First-principles data

Within DFT-r2SCAN, antiperovskite Fe3SnN is found to have a net magnetic moment μ of 1.31 μB/atom. Within PW91, antifluorite Na2O is found to have a conduction-band effective mass of 0.33 m_0. Ta2NbCN2 [P3m1, trigonal] was studied in SevenNet-0 (machine-learned potential), where its C44 equals 98.07 GPa, its νH equals 0.300, its polycrystalline P-wave velocity equals 6.135 km s⁻¹, its polycrystalline shear wave velocity equals 3.278 km s⁻¹ and its elastic Debye temperature θD equals 485.9 K. ClO2F [Cm, monoclinic] was studied in HSE06+D3, where its calculated lowest direct bandgap equals 5.24 eV and its mass density equals 2.00 g/cm³. Cs2AgScCl6 [Fm-3m, cubic] was studied in DFT-HSE06, where its calculated E_gap equals 4.89 eV. Within DFT-r2SCAN, TaCrP [Pnma, orthorhombic] is found to have a mass density of 10.86 g/cm³, an energy relative to competing phases of -5 meV/atom, a cohesive energy of 5.63 eV per atom and an electronic DOS g(EF) of 0.38 per eV per atom. Within DFT-r2SCAN, ordered Hg0.5Zn0.5Se [P3m1, trigonal] is found to have a GH of 19.17 GPa, a polycrystalline Young's modulus (Hill) of 51.51 GPa, a C11 of 76.83 GPa, a C12 of 42.34 GPa and a C13 of 37.99 GPa. Within HSE06, of the electrons alone, at long wavelengths, Na2TiWO6 [R3, rhombohedral] is found to have an optical anisotropy Δn of 0.363 and an optical refractive index of 1.897.